{"formula": "TiNi2Al", "sg": "P4/mmm", "xc": "PBEsol+DMFT", "electronic heat capacity coefficient γ [mJ/(mol K²)]": 9.388, "lab value": "TiNi2Al (Heusler, Fm-3m): Sommerfeld coefficient = 13.368 mJ/(mol K²)"}
{"formula": "Al2 O1 Ti6", "sg": "P-3m1", "case": "pressurized to 6 GPa", "xc": "PBEsol+DMFT", "electronic heat capacity coefficient γ [mJ/(mol K²)]": 22.374}
{"formula": "C3 Ti2 V2", "sg": "R-3m", "xc": "PBEsol+DMFT", "electronic heat capacity coefficient γ [mJ/(mol K²)]": 15.729}
{"formula": "Ge1 La1 Rh1", "sg": "P4/nmm", "xc": "PBEsol+DMFT", "electronic heat capacity coefficient γ [mJ/(mol K²)]": 6.273}
{"formula": "C1 Mo1 Se2 Ta1", "sg": "P3m1", "xc": "PBEsol+DMFT", "electronic heat capacity coefficient γ [mJ/(mol K²)]": 4.680}
{"formula": "Ba1 Co4 P8 Sr1", "sg": "P4/mmm", "xc": "PBEsol+DMFT", "electronic heat capacity coefficient γ [mJ/(mol K²)]": 25.63}
{"formula": "RhPt4", "sg": "R-3m", "xc": "PBEsol+DMFT", "electronic heat capacity coefficient γ [mJ/(mol K²)]": 25.805}
{"formula": "Nb1 S8 W1 Zr2", "sg": "P3m1", "case": "pressurized to 0.5 GPa", "xc": "PBEsol+DMFT", "electronic heat capacity coefficient γ [mJ/(mol K²)]": 7.92}